Computed values

When La2CuAlS5 (Cmc21) is calculated with r2SCAN, the highest phonon frequency is 443 cm-1, the highest longitudinal phonon frequency at gamma is 443 cm-1, the mean phonon frequency is 202 cm-1, the Debye temperature of the mean phonon frequency is 387 K, the widest phonon gap is 16 cm-1 and the zero point energy is 37.5 meV/atom.

When double perovskite cesium sodium bismuth chloride is calculated with r²SCAN+D4, the calculated least direct gap is 4.36 eV.

We ran r²SCAN+SOC on KSr2LaTe4 (P2/m) and found that its valence spin splitting is 0.00 meV, its valence spin splitting coefficient α is 0.00 eV Å, its conduction spin splitting is 0.00 meV and its conduction spin splitting coefficient α is 0.00 eV Å.

When MgMn2P2 (P-3m1) is calculated with r2SCAN, the calculated band gap is 0.89 eV.

We ran r2SCAN on the (001) surface plane of Mg4Ag2In5 (P2/m) (In-terminated, with MgIn beneath and, on the other side, MgIn-terminated, with In beneath) and found that its mean surface energy is 0.66 J/m² and its mean tensile surface stress averaged over directions is 1.5 N/m.

When Fm-3m RbBr(110) on Cmcm DyCl3(010) is calculated with r²SCAN+rVV10 with HSE06 band edges (remark: 4f levels left out), the valence offset (film less substrate) is 1.93 eV and the conduction offset (film less substrate) is 2.50 eV.

When Y3CrAl3Sn2 (P-62m) is calculated with r2SCAN, the sizes of spin moments (with spin-orbit coupling, Cr) is 3.23 μB.

We ran r2SCAN on ZnH2Se2O8 (P21/c) and found that its bulk over shear modulus is 1.80, its longitudinal sound speed is 4.15 km/s, its transverse sound speed is 2.35 km/s, its mean sound speed is 2.61 km/s, its Debye temperature is 338 K and its minimum lattice thermal conductivity is 0.93 W/(m K).

When AlTe (aluminum monotelluride) (Fmm2) is calculated with r²SCAN+D4 (remark: doubtful: it includes the strain energy of another functional's geometry), the formation energy is -0.44 eV per atom.

We ran r2SCAN on La2Ni3RuSi4 (P-4m2) and found that its plasma frequency is 3.57 eV, its rms Fermi velocity is 4.44 ×10⁵ m/s, its resistivity times mean free path is 17.8 ×10⁻¹⁶ Ω m², its lowest plasma frequency is 1.57 eV, its highest plasma frequency is 4.23 eV and its resistivity times mean free path along best axis is 12.7 ×10⁻¹⁶ Ω m².

When LiBa2CuAs2 (P-6m2) is calculated with r²SCAN+rVV10 shifted to the HSE06 gap, the calculated onset above band gap is 0.32 eV, the onset of direct absorption at 10 per μm is 1.94 eV, the direct absorption at 589 nm is 19 per μm and the efficiency of an ideal solar cell 0.5 μm thick by direct absorption is 25.3 %.

When Mg6MnV2O9 (C2/m) is calculated with r²SCAN+U, the bulk modulus is 169 GPa.

When CaMg2Au4 (Immm) is calculated with r2SCAN, the absorption of a small sphere in water (400 to 700 nm) is 23 μm²/μm³ and the absorption of a small sphere in water (700 to 1350 nm) is 4.3 μm²/μm³.

We ran HSE06 on the (100) surface plane of NaSbF6 (sodium hexafluoroantimonate) (Fm-3m) (F-terminated, with NaSbF4 beneath, from the bulk band edges) and found that its surface ionization energy is 11.77 eV.

When Rb2ThBr4Cl2 (C2/m) is calculated with r²SCAN+rVV10, the volume is 35.0 Å³ per atom.

When SrCu2GaSe4 (I-42m) is calculated with r2SCAN, the band centre from the Fermi level (filled shells, Se 4p) is -2.98 eV.

We ran Boltzmann equation in the hybrid HSE06+D3 on WSi4As2P4 (P-6m2) (temperature: 300) and found that its mean lattice thermal conductivity at 300 K by the Boltzmann equation in HSE06 is 71.95 W/(m K), its lattice thermal conductivity in its worst direction at 300 K by the Boltzmann equation in HSE06 is 2.22 W/(m K), its ratio of the best direction's lattice thermal conductivity to the worst's at 300 K by the Boltzmann equation in HSE06 is 48.08, its mean width of the phonons, as a share of their frequency, at 300 K by the Boltzmann equation in HSE06 is 0.23 % and its share of the lattice thermal conductivity that is tunnelling between modes at 300 K by the Boltzmann equation in HSE06 is 0.04 %.

When holes in Ag2Cu2TiS4 (I-42m) is calculated with r²SCAN+SOC, the Seebeck coefficient at 300 K (doping 1e+18 per cm³) is 608 μV/K, the Seebeck coefficient at 300 K (doping 1e+19 per cm³) is 410 μV/K, the Seebeck coefficient at 300 K (doping 1e+20 per cm³) is 220 μV/K and the Seebeck coefficient at 300 K (doping 1e+21 per cm³) is 82 μV/K.

We ran HSE06 on MnSc2O4 (Fd-3m) and found that its largest atomic moment is 4.14 μB, its magnetisation is 0.00 T and its lead of parallel spins over the best other order is -6 meV per magnetic atom.

When Cd2SnGeAs4 (I-4) is calculated with r²SCAN+rVV10, the energy above hull is 3 meV/atom, the cohesive energy is 2.96 eV/atom, the density is 5.62 g/cm³ and the formation energy with spin-orbit coupling is -0.153 eV/atom.

We ran DD-r²SCANH on K5CoSeO2 (P4/mmm) and found that its calculated band gap is 2.92 eV.

When Tl2ReF6 (P-3m1) is calculated with r2SCAN, the electron effective mass is 19.00 electron masses.

We ran r2SCAN on Pb4S2SeTe (P4mm) and found that its lattice constant a is 4.365 Å, its lattice constant c is 12.58 Å, its density is 7.617 g/cm³ and its mean distance to the nearest neighbour is 2.905 Å.

When O on P's site in chalcopyrite ZnSiP2 (I-42d) is calculated with HSE06, the transition level above valence band (+1/-1) is 1.62 eV and the transition level below conduction band (+1/-1) is 0.37 eV.